compound & space group & system & functional & result \\
\hline
SrBi2O6 & P63/mcm & at 600 K & r²SCAN & third-order force as a percentage of the second-order force for classical thermal displacements 22; percentage of the inverse lifetime of heat-carrying phonons due to four-phonon collisions 12; coherences' conductivity κ$_C$ as a percentage of total lattice thermal conductivity 9 \\
thortveitite (Sc$_2$Si$_2$O$_7$) & C2/m & - & PBE0 & calculated minimum direct band gap 7.369 eV \\